First-principles data

HSE06+D3 gives orthorhombic CuHgSeBr in Pmma a unit cell volume of 399.7 Å³ and a number of formula units Z of 4.

PET-OMat-S (machine-learned potential) gives chalcopyrite CuBSe2 in I-42d a unit-cell volume of 275.6 Å³ and a number of formula units Z of 4.

r2SCAN+rVV10 predicts that rhombohedral K3CeBi3S8 in R-3m has a unit-cell volume (hexagonal axes, Z = 3) of 1281 Å³ and a volume per atom of 28.46 Å³.

r2SCAN+rVV10 gives trigonal Cs5La6CuSe12 in P321 a volume of the conventional unit cell of 1701 Å³, a number of atoms in the cell of 48 and a volume per atom of 35.44 Å³.

PET-OMAD-S (machine-learned potential) gives cubic CaLa in Pm-3m a unit cell volume of 74.72 Å³, a number of formula units Z of 1 and a volume per atom of 37.36 Å³.

DFT-r2SCAN gives nickeline (NiAs) a cell volume of 56.26 Å³ and a number of atoms in the cell of 4.

r2SCAN+SOC predicts that tetragonal ZnIn2SiP4 in I-42m has a unit cell volume of 354.7 Å³ and a number of formula units Z of 2.

DFT-PBEsol predicts that tetragonal VFeGa in I4mm has a conventional cell volume of 72.59 Å³, a number of atoms in the cell of 6 and a volume per atom of 12.10 Å³.